DFT results

| Compound | Symmetry | Functional | Remark | Result |
|---|---|---|---|---|
| C3La2 | C2/m, monoclinic | r²SCAN+rVV10 | - | conventional cell volume 190.5 Å³; number of formula units Z 2 |
| CGe4Si3 | Pm, monoclinic | PET-OMat-S (machine-learned potential) | - | conventional cell volume (8 atoms) 152.2 Å³ |
| B4Nb3V3 | Amm2, orthorhombic | r2SCAN | - | conventional cell volume (Z = 2) 226.0 Å³; volume per atom 11.30 Å³ |
| fcc Cu | - | MEAM (force field) | - | conventional cell volume 47.18 Å³; number of atoms in the cell 4 |
| B2GaN2P | P3m1, trigonal | rVV10 | - | conventional cell volume 132.6 Å³; number of atoms in the cell 12 |
| Ba4Mg5Y | P4/mmm, tetragonal | r2SCAN | - | conventional cell volume (10 atoms) 384.1 Å³ |
| ClLuO | Pmmn, orthorhombic | r²SCAN+D4 | - | conventional cell volume 125.0 Å³; number of formula units Z 2; volume per atom 20.84 Å³ |
| rock-salt InN | Fm-3m, cubic | GFN1-xTB (tight binding) | - | conventional cell volume (8 atoms) 114.6 Å³; volume per atom 14.33 Å³ |
| SbSe2Ta2 | P2_1/m, monoclinic | r²SCAN+rVV10 | - | conventional cell volume (Z = 2) 212.1 Å³ |
| Ag2Pt3Sr | P6/mmm, hexagonal | PBEsol | - | conventional cell volume (6 atoms) 114.3 Å³ |
| YSc2AlN4 | I4/mmm | PBE | - | conventional cell volume 187.9 Å³; number of atoms in the cell 16; volume per atom 11.74 Å³ |
| Cd2Co3 | P4/mmm, tetragonal | SevenNet-0 (machine-learned potential) | doubtful: it relaxed to a cell whose proportions differ from the given one's by over 8% | conventional cell volume 146.9 Å³; number of formula units Z 2; volume per atom 14.69 Å³ |